Calculated properties

Q: What does DFT-r2SCAN give for MgNiSi2 in C2221?
A: The density ρ is 3.98 g/cm³, the cohesive energy of the solid is 4.20 eV per atom and the total density of states (TDOS) at EF is 0.268 per eV per atom.

Task: estimate the DFT-r2SCAN result for Ir6ZrU in P4/mmm, tetragonal.
Answer: density ρ 19.39 g/cm³, energy above the lowest-energy combination of other phases 12 meV/atom, cohesive energy of the solid 7.50 eV per atom and total density of states (TDOS) at EF 0.41 per eV per atom

Q: What does DFT-r2SCAN give for PtTcTi4B2 in I4/mcm, tetragonal?
A: The density ρ is 7.84 g/cm³, the cohesive energy of the solid is 6.22 eV per atom and the total density of states (TDOS) at EF is 0.652 per eV per atom.

Q: What does r2SCAN+rVV10 give for SiAs2 in P-3m1?
A: The density ρ is 4.43 g/cm³, the energy above the lowest-energy combination of other phases is 185 meV/atom, the cohesive energy of the solid is 3.57 eV per atom and the total density of states (TDOS) at EF is 0.27 per eV per atom.
Experimentally, SiAs2 (Pbam) has a density of 4.3 g/cm³.

Q: What does r2SCAN+rVV10 give for NiGd2SiI in P6_3mc, hexagonal?
A: The density ρ is 7.43 g/cm³, the energy above the lowest-energy combination of other phases is -96 meV/atom, the cohesive energy of the solid is 5.02 eV per atom and the total density of states (TDOS) at EF is 0.10 per eV per atom.

Q: What does DFT-PBE give for Sn5Mg8Li2 in Imm2, orthorhombic?
A: The density ρ is 3.42 g/cm³, the energy above the lowest-energy combination of other phases is 32 meV/atom, the cohesive energy of the solid is 2.27 eV per atom and the total density of states (TDOS) at EF is 0.37 per eV per atom.

Q: What does DFT-r2SCAN give for PtAc2Ge in Fm-3m, cubic?
A: The density ρ is 10.55 g/cm³, the cohesive energy of the solid is 5.04 eV per atom and the total density of states (TDOS) at EF is 0.036 per eV per atom.

Task: estimate the DFT-r2SCAN result for Ga3BeAsTe4 in P1, triclinic.
Answer: density ρ 5.39 g/cm³, energy above the lowest-energy combination of other phases 3 meV/atom and cohesive energy of the solid 3.13 eV per atom

Q: What does r2SCAN+rVV10 give for TlAg2GaTe4 in I-4?
A: The density ρ is 6.43 g/cm³, the energy above the lowest-energy combination of other phases is 45 meV/atom and the cohesive energy of the solid is 2.92 eV per atom.

Task: estimate the HSEsol result for AgSn2SbSe4 in R-3m.
Answer: density ρ 6.56 g/cm³

Task: estimate the DFT-PBE result for HfSe2 in P6_322, hexagonal (nonmagnetic calculation).
Answer: density ρ 6.60 g/cm³ and cohesive energy of the solid 5.01 eV per atom
In the lab, HfSe2 (P-3m1) shows a density of 7.46 g/cm³.

Task: estimate the DFT (LDA) result for SnIrAs in Pmn2_1, orthorhombic.
Answer: density ρ 11.44 g/cm³ and total density of states (TDOS) at EF 0.14 per eV per atom

Q: What does DFT-r2SCAN give for Sc7Co2Te2 in Imm2 (no spin)?
A: The density ρ is 4.88 g/cm³, the cohesive energy of the solid is 4.42 eV per atom and the total density of states (TDOS) at EF is 0.765 per eV per atom.

Q: What does r2SCAN+D4 give for RhTe6I3 in R-3c?
A: The density ρ is 5.94 g/cm³ and the energy above the lowest-energy combination of other phases is -38 meV/atom.

Q: What does DFT-r2SCAN give for Ru5CoZr2B2 in P4/mbm, tetragonal?
A: The density ρ is 9.68 g/cm³, the cohesive energy of the solid is 6.53 eV per atom and the total density of states (TDOS) at EF is 0.41 per eV per atom.

Task: estimate the DFT-r2SCAN result for CsNaSn2 in P21/c (no spin).
Answer: density ρ 4.13 g/cm³ and cohesive energy of the solid 2.43 eV per atom

Task: estimate the DFT-r2SCAN result for U2Si in I4/mcm.
Answer: density ρ 13.34 g/cm³, cohesive energy of the solid 5.34 eV per atom and total density of states (TDOS) at EF 1.58 per eV per atom

Task: estimate the DFT-r2SCAN result for Ni2NpSi2 in I4/mmm, tetragonal.
Answer: density ρ 9.06 g/cm³, energy above the lowest-energy combination of other phases 17 meV/atom, cohesive energy of the solid 5.32 eV per atom and total density of states (TDOS) at EF 0.83 per eV per atom

Q: What does r2SCAN+rVV10 give for Ti2CaSrO6 in Pmn2_1, orthorhombic?
A: The density ρ is 4.62 g/cm³, the energy above the lowest-energy combination of other phases is 14 meV/atom and the cohesive energy of the solid is 6.61 eV per atom.

Task: estimate the DFT-r2SCAN result for Hf2O in Pnnm, orthorhombic.
Answer: density ρ 13.63 g/cm³, energy above the lowest-energy combination of other phases 44 meV/atom and total density of states (TDOS) at EF 0.24 per eV per atom

Task: estimate the r2SCAN+rVV10 result for BiAuBa2 in Fm-3m, cubic.
Answer: density ρ 7.97 g/cm³ and cohesive energy of the solid 3.73 eV per atom

Task: estimate the DFT-r2SCAN result for Bi4SnCd4 in I-4, tetragonal.
Answer: density ρ 6.06 g/cm³ and cohesive energy of the solid 1.72 eV per atom

Q: What does DFT-r2SCAN give for Zr(SeO3)F2 in Pnma?
A: The density ρ is 3.51 g/cm³, the energy above the lowest-energy combination of other phases is 2 meV/atom and the cohesive energy of the solid is 5.23 eV per atom.

Task: estimate the revPBE+D3 result for CH4O2Se in P-1, triclinic.
Answer: density ρ 2.53 g/cm³